crystal, symmetry, system, functional, lowest optical-branch frequency at the BZ center (negative for an imaginary mode) [cm-1]
Cd₂O₃Zn, Cc, under 2.5 GPa pressure, PBEsol, 46.21
Mn₂ScSi₂, I4/mmm, -, PET-OMat-S (machine-learned potential), 183.3
B1 cadmium oxide, -, ε_biax = -2.25% in the (110) plane, optB88-vdW, 235.7
As₂Ga₂In₃P₃, Imm2, ε_biax = +1% in the (001) plane, HSE06, 54.02